GaAl3As4 (P-43m)
functional: HSE06 with spin–orbit coupling
intrinsic carrier conc. (T = 900 K): 5.4e+14 per cm³

CsPbAsCl6 (P312)
functional: r2SCAN+rVV10
avg. Bader charge (Cs): 0.90 e
avg. Bader charge (Pb): 1.34 e
avg. Bader charge (As): 1.38 e
avg. Bader charge (Cl): -0.60 e

2H-gallium antimonide, electron carriers
functional: r2SCAN with spin–orbit coupling
remark: The undoped crystal's own electrons and holes change the coefficient by 10 μV/K or more up to 10¹⁸ per cm³ at 600 K and up to 10¹⁹ at 900 K, and the second set's often at heavier doping and lower temperature too. Those values hang on the gap, and on giving electrons and holes the same relaxation time. r2SCAN usually makes a gap too narrow. HSE06 gives these bands a gap of 0.50 eV
S at carrier concentration 1e+18 cm⁻³ and T = 900 K: -186 μV/K
S at carrier concentration 1e+19 cm⁻³ and T = 900 K: -271 μV/K
S at carrier concentration 1e+20 cm⁻³ and T = 900 K: -208 μV/K
S at carrier concentration 1e+21 cm⁻³ and T = 900 K: -116 μV/K

Li2Zn2AsP (Cm)
functional: r2SCANh
theoretical direct band gap: 1.885 eV